PBEsol predicts that Fe5CoNi4 (P2/m) has a unit cell volume (Z = 1) of 107.4 Å³. r2SCAN predicts that BeLa2Sb2Te (P-6m2) has a unit cell volume of 234.0 Å³ and a number of formula units Z of 1. r2SCAN gives Ba3CaSe4 (P-3m1) a cell volume of 548.3 Å³ and a number of atoms in the cell of 16. PBEsol predicts that LaY3PtCu3 (Pmm2) has a unit-cell volume (Z = 1) of 174.1 Å³. PET-OMat-S (machine-learned potential) gives Tl2SeCl4Br2 (I4/mmm) a unit cell volume (Z = 2) of 549.7 Å³. PBE gives ScAlN2 (R-3m) a volume of the unit cell (hexagonal axes) of 119.7 Å³ and a number of formula units Z of 3. PBEsol gives VW2MoC4 (Pmm2) a unit cell volume of 79.68 Å³ and a number of formula units Z of 1. PBE predicts that Sb4O4SeTe (C2/m) has a unit cell volume (Z = 2) of 376.5 Å³ and a volume per atom of 18.82 Å³. PBEsol predicts that Pt7AlGe2 (I4/mmm) has a conventional cell volume of 313.2 Å³ and a number of atoms in the cell of 20. r2SCAN gives Ir2PdAl3 (P4/mmm) a cell volume V (6 atoms) of 82.37 Å³. r2SCAN predicts that CoIrPd6Zn8 (I4/mmm) has a conventional cell volume of 435.9 Å³, a number of atoms in the cell of 32 and a volume per atom of 13.62 Å³. PBEsol gives Ba3Si5 (P-62m) a cell volume (8 atoms) of 219.2 Å³ and a volume per atom of 27.40 Å³. MACE-MPA-0 (machine-learned potential) predicts that MgNi2Al (P4/mmm) has a volume of the unit cell (Z = 1) of 52.04 Å³. N12 predicts that Ba2SrCaTe4 (P2/m) has a volume of the conventional unit cell of 305.1 Å³ and a number of formula units Z of 1. SevenNet-l3i5 (machine-learned potential) gives Y2ScGaN4 (I4/mmm) a cell volume of 208.9 Å³, a number of atoms in the cell of 16 and a volume per atom of 13.05 Å³. r2SCAN gives Ni3SbAs (Pnma) a cell volume V of 283.4 Å³, a number of formula units Z of 4 and a volume per atom of 14.17 Å³. SevenNet-l3i5 (machine-learned potential) predicts that V3Mo (P4/mmm) has a unit cell volume (Z = 1) of 56.47 Å³. rev-vdW-DF2 predicts that RuCu2Al3 (P-3m1) has a unit cell volume of 79.39 Å³ and a number of atoms in the cell of 6. PBEsol gives Ag5CuSn2 (Pmm2) a unit-cell volume of 139.9 Å³ and a number of formula units Z of 1. r2SCAN predicts that PtS (P42/mmc) has a unit cell volume of 74.71 Å³, a number of formula units Z of 2 and a volume per atom of 18.68 Å³. BEEF-vdW predicts that hcp Re (P63/mmc) has a volume of the conventional unit cell of 29.96 Å³, a number of atoms in the cell of 2 and a volume per atom of 14.98 Å³. PBE predicts that NbAsP (C2/m) has a cell volume (Z = 4) of 207.8 Å³. MACE-MPA-0 (machine-learned potential) predicts that LaLuCO (R3m) has a volume of the unit cell (hexagonal axes, Z = 3) of 197.0 Å³ and a volume per atom of 16.42 Å³. PBEsol gives Cd2TeSe (Cm) a unit cell volume (16 atoms) of 498.3 Å³.